C2H12Cl2N8O10Sr (#2); r²SCAN+rVV10; E_form: -0.45 eV per atom
AuCs4IBr2 (#10); r²SCAN+rVV10; E_form: -1.49 eV per atom
Pt9Mn2Mg (#123); HSE (remark: doubtful); E_form: -0.63 eV per atom
CuPd14Te (#38); r²SCAN; E_form: -0.06 eV per atom
Ba3CaPd (Pm-3m); r²SCAN; E_form: -0.25 eV per atom
C6H3ONCl4 (#2); r²SCAN+rVV10; E_form: -0.20 eV per atom
MgGeSb2 (#122); r²SCAN; E_form: -0.14 eV per atom
K2ReH9 (P-62m); rVV10; E_form: -0.28 eV per atom
PdY4Te2Se (#10); r²SCAN+rVV10; E_form: -1.51 eV per atom
Al3NiY2 (#194); r²SCAN; E_form: -0.56 eV per atom
PtRh5Mg2B2 (#127); r²SCAN; E_form: -0.48 eV per atom
CmS2 (#11); GGA-PBEsol; E_form: -1.71 eV per atom